Computed values

With GFN1-xTB (tight binding), we obtain for Ti6O (space group No. 163) a cell volume V (Z = 2) of 220.7 Å³ and a volume per atom of 15.77 Å³.
With DFT (r2SCAN), we obtain for BiCuF6 (space group P1) a cell volume V of 99.84 Å³ and a number of formula units Z of 1.